{"formula": "Al3RhS6", "sg": "R-3", "xc": "DFT (r2SCAN)", "unit cell volume (hexagonal axes) [Å³]": 525.6, "number of formula units Z": 3}
{"formula": "Ge1 Se2 Sr1", "sg": "P2_1/c", "xc": "DFT (r2SCAN)", "unit cell volume (16 atoms) [Å³]": 456.5}